Computed values

Compound & Space group & Functional & Energy above hull [meV/atom] & Cohesive energy [eV/atom] & States at Fermi level [per eV per atom] & Unenhanced Sommerfeld coefficient [mJ/(mol K²)] & Density [g/cm³] \\
\hline
GaPd₃Sr₂ & P6₃/mmc, #194 & r2SCAN meta-GGA & 54 & 3.78 & 0.52 & 7.32 & 7.61 \\